Calculated properties

compound, symmetry, case, theory, remark, result
C14H30N4O10, "P-1, No. 2", -, r2SCAN+rVV10, -, modulus of rigidity (G) 7.4 GPa; elastic modulus (E) 19.7 GPa; Poisson coefficient 0.33; density ρ 1.39 g/cm3; bulk modulus B 17.5 GPa; universal elastic anisotropy index 2.5
CoIn4 intermetallic, "Im-3m, No. 229", -, r2SCAN, -, imaginary part of the dielectric constant due to interband transitions at 3 eV 11; imaginary part of the dielectric constant due to interband transitions at 5 eV 4.8
tin tantalum sulfide SnTa3S8, "P63mc, No. 186", -, r2SCAN, -, ħω_p 2.18 eV; √⟨v_F²⟩ 3.32 ×10⁵ m/s; product of resistivity and mean free path 37.0 ×10⁻¹⁶ Ω m²; minimum plasma energy ħω_p 0.97 eV; maximum Drude plasma frequency 2.57 eV; ρλ product along the best axis 27.2 ×10⁻¹⁶ Ω m²
ScPt2Zn intermetallic, "I4/mmm, No. 139", -, r2SCAN, -, average volume per atom 16 Å³/atom
Bi2InSe4, R-3m, -, r2SCAN+rVV10, -, interlayer sliding barrier 2.55 meV/Å²; interlayer sliding barrier (at the harder gap if there are two) 2.55 meV/Å²
LaCrSi3, P63/mmc, -, r2SCAN, -, average volume per atom 18 Å³/atom
"an amorphous solid of 12.1% Na2O, 13.5% K2O, 15.9% BaO, 4.3% Al2O3, 54.2% P2O5 by moles", -, -, r2SCAN+rVV10, a learned potential made the glass, phonon heat capacity C_v(500 K) in the harmonic approximation 0.819 kJ/(kg K); phonon heat capacity C_v(600 K) in the harmonic approximation 0.864 kJ/(kg K)
Rb2TiHF7, "P21/m, No. 11", -, r2SCAN, -, splitting of the top two valence bands 0.00 eV
amorphous 36.1La2O3–54.4ZrO2–9.5TeO2 (mol%), -, -, r2SCAN with HSE06's shift, a learned potential made the glass, computed Tauc optical gap 4.47 eV; index of refraction at 633 nm 2.095
calcium cobalt germanide CaCoGe3, "I4mm, No. 107", -, r2SCAN, -, minimum Co–Ge interatomic distance 2.24 Å; minimum Ca–Ge interatomic distance 3.10 Å
Mo2RhNi intermetallic, "I4/mmm, No. 139", "(100) slab, 5.6 Å thick film", r2SCAN, -, electronic density of states near the Fermi level (within about 0.2 eV) 1.092 states/eV per atom
sodium cerium hafnium selenide Na2CeHfSe4, "P2/m, No. 10", -, r2SCAN+rVV10, -, Bader partial charge averaged over Na sites 0.86 e; Bader partial charge averaged over Ce sites 1.69 e; Bader partial charge averaged over Hf sites 1.95 e; Bader partial charge averaged over Se sites -1.34 e